With DFT (r2SCAN), we obtain for Mn3Rh4O11H (P-6m2) (remark: the magnetic order is undecided) a total magnetic moment of 0.00 μB/formula unit.
With DFT-PBEsol, we obtain for CaAlAs (I4/mmm) a total magnetic moment of 0.00 μB per formula unit.
Calculations on Pd6Au3In (P21/m) with DFT (r2SCAN) yield a magnetic moment of 0.00 μB/formula unit.
With DFT (r2SCAN), we obtain for Ni12MnSb3 (P4/mmm) (remark: the magnetic order is undecided) a total spin moment of 6.49 μB/formula unit.
Calculations on Tl3Si26 (P3m1) with r²SCAN+rVV10 yield a net magnetic moment of 0.00 μB per formula unit.
With r²SCAN+rVV10, we obtain for MoBiO4 (P-1) a net moment of 0.00 μB/formula unit.
Calculations on Co2V (C2/m) with DFT (r2SCAN) (remark: doubtful; another spin order may be lower) yield a net moment of 2.30 μB per formula unit.
With r²SCAN+D4, we obtain for Nb2ScN2 (R-3m) a magnetic moment per formula unit of 0.00 μB.
Calculations on NiCO5 (P1) with TASK (remark: doubtful: the run may have ended in a false, metastable or unconverged electronic or spin state; another spin order may be lower) yield a total magnetic moment of 2.00 μB per formula unit.
Calculations on ZrTi3O8 (C2/c) with DFT (r2SCAN) yield a total spin moment of 0.00 μB per formula unit.
Calculations on MnScAgCl6 (P312) with r²SCAN+rVV10 (remark: another spin order may be lower) yield a net magnetic moment of 5.00 μB per formula unit.
With DFT (r2SCAN), we obtain for CoOsAs4 (P2/m) a magnetic moment per formula unit of 0.00 μB.
With DFT (r2SCAN), we obtain for ZrNbAl4 (F-43m) a magnetic moment of 0.00 μB/formula unit.
With r²SCAN+U, we obtain for VAs3O9 (Cc) a magnetic moment of 0.00 μB/formula unit.
Calculations on CoNiTe2O2 (P4mm) with TASK (remark: another spin order may be lower) yield a total spin moment of 3.21 μB/formula unit.
With r²SCAN+U, we obtain for CoP2O7 (P-1) a total magnetic moment of 0.00 μB/formula unit.